DFT results

Within HSE, In2S3 in Cm is found to have a calculated smallest direct band-gap energy Eg,dir of 2.43 eV. As measured, In2S3 (β, tetragonal, spinel type, I41/amd) has a smallest direct gap of 2.03 eV.